Simulation summary

Q: What does PBE+U give for Cr₃Li₂O₈V (C2/m, no. 12) (remark: another spin order may be lower)?
A: The total spin moment is 3.00 μB/formula unit.